With r²SCAN+rVV10, we obtain for Zn7S2Te5 (R3m) a unit cell volume (hexagonal axes, Z = 3) of 1072 Å³.
Calculations on TiN with LDA yield a unit cell volume (Z = 4) of 72.56 Å³.
Calculations on LiAl4InS4Se4 (P-42m) with r²SCAN yield a unit cell volume of 328.3 Å³, a number of atoms in the cell of 14 and a volume per atom of 23.45 Å³.
With r²SCAN, we obtain for Ca2Zn3Al (Cm) a unit cell volume of 253.7 Å³ and a number of atoms in the cell of 12.
With SevenNet-0 (machine-learned potential), we obtain for Ca2HfRuO6 (P4/mmm) a unit cell volume (Z = 1) of 130.0 Å³.
Calculations on Ti2TaW6 (C2/m) with r²SCAN yield a unit cell volume of 289.4 Å³ and a number of atoms in the cell of 18.
With SevenNet-0 (machine-learned potential), we obtain for SrGa2HfO6 (Imm2) a unit cell volume of 231.7 Å³ and a number of formula units Z of 2.
With LDA, we obtain for Ga4As3Sb (P-43m) a unit cell volume (8 atoms) of 188.9 Å³.